Computed values

Crystal; Space group; Case; Method; Result
Mo3 Pt1 Rh2; P-6m2, #187; lattice fixed to that of Mo3Rh2Ni; r2SCAN; frequency of the lowest Γ-point optical mode (negative values denote imaginary frequencies) 74.29 cm⁻¹
Cu2 La1 Ni3; P6/mmm, #191; +2.4% biaxial strain parallel to (0001), zero out-of-plane strain; r2SCAN; frequency of the lowest Γ-point optical mode (negative values denote imaginary frequencies) 49.19 cm⁻¹
Cu4 Nb1 Zn1; F-43m, #216; lattice fixed to that of MgNbCu4; r2SCAN; frequency of the lowest Γ-point optical mode (negative values denote imaginary frequencies) 72.76 cm⁻¹
F6 Na2 Pd1; P-3m1, #164; under an applied pressure of 5 GPa; r2SCAN; "frequency of the lowest Γ-point optical mode (negative values denote imaginary frequencies) -130.8 cm⁻¹; average high-frequency dielectric constant 2.670; direction-averaged n(0) 1.634; optical anisotropy Δn (ne − no) -0.120"
Cd1 Se2 Te2 Zn3; R3m, #160; -; HSE06; frequency of the lowest Γ-point optical mode (negative values denote imaginary frequencies) 30.59 cm⁻¹
Mg1 Pd5; Cmmm, #65; -; HSE06; frequency of the lowest Γ-point optical mode (negative values denote imaginary frequencies) 112.0 cm⁻¹
Al3AsSb2; P3m1; at 1 GPa; r2SCAN; "frequency of the lowest Γ-point optical mode (negative values denote imaginary frequencies) 49.39 cm⁻¹; average κL at 300 K 39.20 W/m-K; phonon thermal conductivity κph in the plane normal to c at 300 K 41.45 W/m-K; lattice thermal conductivity in the c direction at 300 K 34.71 W/m-K; direction-averaged lattice contribution to the thermal conductivity at 300 K with every element isotopically pure 40.11 W/m-K"
rhombohedral Bi2Te3; R-3m; +3% uniaxial strain along [11-20]; LDA; frequency of the lowest Γ-point optical mode (negative values denote imaginary frequencies) 42.24 cm⁻¹
Al3 Rh1; P63/mmc, #194; -; HSE06; frequency of the lowest Γ-point optical mode (negative values denote imaginary frequencies) 88.67 cm⁻¹
As2 Ba4 Br1 H1; R-3m, #166; +3% (0001) biaxial strain; r2SCAN; "frequency of the lowest Γ-point optical mode (negative values denote imaginary frequencies) 36.62 cm⁻¹; average high-frequency dielectric constant 5.903; direction-averaged n(0) 2.430"
Co3 Cu1 N1; Pm-3m, #221; -; HSE06; frequency of the lowest Γ-point optical mode (negative values denote imaginary frequencies) 162.7 cm⁻¹
2H-tin(IV) sulfide; -; -0.8% (10-10) biaxial strain; BEEF-vdW; frequency of the lowest Γ-point optical mode (negative values denote imaginary frequencies) 187.9 cm⁻¹
Ag2 Ga1 Si1 Sr1; I4mm, #107; -; SevenNet-0 (machine-learned potential); frequency of the lowest Γ-point optical mode (negative values denote imaginary frequencies) 63.15 cm⁻¹
open-framework Si (Si24); Cmcm; -1% biaxial strain in the (010) plane; HSE06; frequency of the lowest Γ-point optical mode (negative values denote imaginary frequencies) 58.23 cm⁻¹
Mg2Zn3O5; R3m; -; PBEsol; frequency of the lowest Γ-point optical mode (negative values denote imaginary frequencies) 61.40 cm⁻¹
Cu1 Sn2; Fm-3m, #225; -; PBEsol; frequency of the lowest Γ-point optical mode (negative values denote imaginary frequencies) 116.5 cm⁻¹
Na3In2GaO6; P-31m; +2% uniaxial strain along [0001], other dimensions held; PBEsol; "frequency of the lowest Γ-point optical mode (negative values denote imaginary frequencies) 71.44 cm⁻¹; average high-frequency dielectric constant 3.855; direction-averaged n(0) 1.964; optical anisotropy Δn (ne − no) -0.221"
Al2 Ga2 Se1 Te5; Cm, #8; -; r²SCAN+D3(BJ); frequency of the lowest Γ-point optical mode (negative values denote imaginary frequencies) 36.90 cm⁻¹
Ag2HgBr2I2; P1; -0.75% biaxial strain in the (010) plane; r2SCAN; "frequency of the lowest Γ-point optical mode (negative values denote imaginary frequencies) 20.41 cm⁻¹; average high-frequency dielectric constant 4.609; direction-averaged n(0) 2.147"
wurtzite cadmium(II) telluride; P63mc, #186; +4.5% shear deformation between [11-20] and [1-100]; r2SCAN; frequency of the lowest Γ-point optical mode (negative values denote imaginary frequencies) 27.80 cm⁻¹
Al3 N2 Sb1; P3m1, #156; -; r2SCAN; frequency of the lowest Γ-point optical mode (negative values denote imaginary frequencies) -28.59 cm⁻¹
Cu2 Mn1 Pt1; I4/mmm, #139; ε_[110] = +1.5%, uniaxial; PBEsol; frequency of the lowest Γ-point optical mode (negative values denote imaginary frequencies) 155.1 cm⁻¹
Ti2Ag; I4/mmm; -1.5% uniaxial strain along [001]; SevenNet-l3i5 (machine-learned potential); frequency of the lowest Γ-point optical mode (negative values denote imaginary frequencies) 108.1 cm⁻¹
Al3 In3 P2 Sb4; P3m1, #156; -; N12; frequency of the lowest Γ-point optical mode (negative values denote imaginary frequencies) 27.71 cm⁻¹